Computed values

r²SCAN gives MoBeSi [Pnma] a net moment per formula unit of 0.00 μB.
r²SCAN predicts that Cr₃CN₂ [P-6m2] (remark: the magnetic order is undecided) has a total magnetic moment of 1.3 μB per formula unit.